First-principles data

wurtsalt ZnZrN2
functional: HSE06
calculated least direct gap: 3.96 eV
density: 6.26 g/cm³
energy above competing phases: -38 meV/atom